DFT results

Calculations on thallium monoiodide in F-43m with LDA yield a unit cell volume (Z = 4) of 430.4 Å³.
Calculations on MgBaAsO4F in C2/c with SevenNet-0 (machine-learned potential) yield a unit cell volume of 473.0 Å³ and a number of atoms in the cell of 32.
With LDA, we obtain for GaBP2 in R3m a unit cell volume (hexagonal axes) of 184.3 Å³ and a number of atoms in the cell of 12.
Calculations on MgPdHg2 in Fm-3m with r²SCAN yield a unit cell volume (Z = 4) of 295.4 Å³ and a volume per atom of 18.46 Å³.